r²SCAN+U+rVV10 predicts that VTl3Br6 [P21/c] has a hull distance of 21 meV per atom, a theoretical density of 5.98 g/cm³ and a formation energy E_f calculated with spin–orbit coupling (SOC) of -0.925 eV per atom.

r2SCAN gives HfSr4N4 [P-1] a hull distance of 0.0 meV per atom, an energy of cohesion of 4.79 eV per atom, a theoretical density of 5.53 g/cm³ and a formation energy E_f calculated with spin–orbit coupling (SOC) of -1.156 eV per atom.

r²SCAN+rVV10 predicts that PaTlK2Se4 [P2/m] has a hull distance of 15 meV per atom, an energy of cohesion of 4.11 eV per atom, a theoretical density of 5.50 g/cm³ and a formation energy E_f calculated with spin–orbit coupling (SOC) of -1.364 eV per atom.

r2SCAN gives MgAl2O4 [R3m] a hull distance of 7 meV per atom, an energy of cohesion of 6.14 eV per atom and a theoretical density of 3.58 g/cm³. Experimentally, MgAl2O4 (Fd-3m) has a cohesive energy of 6.101 eV per atom. Experimentally, MgAl2O4 (spinel, Fd-3m) has a density of 3.55 g/cm³ (specific gravity of mineral).

r²SCAN+rVV10 predicts that Ra2OBrF [P3m1] has a hull distance of 23 meV per atom, an energy of cohesion of 4.77 eV per atom, a theoretical density of 6.62 g/cm³ and a formation energy E_f calculated with spin–orbit coupling (SOC) of -3.060 eV per atom.

r²SCAN+rVV10 predicts that C7H13CoN12 [P-1] has a hull distance of 262 meV per atom, an energy of cohesion of 4.41 eV per atom and a theoretical density of 1.77 g/cm³.

r²SCAN+rVV10 predicts that C30H22 [P-1] has a hull distance of 158 meV per atom, an energy of cohesion of 5.41 eV per atom and a theoretical density of 1.26 g/cm³.

r²SCAN+rVV10 predicts that AlKCs2P2 [Ibam] has a hull distance of 0.0 meV per atom, an energy of cohesion of 2.89 eV per atom and a theoretical density of 3.47 g/cm³.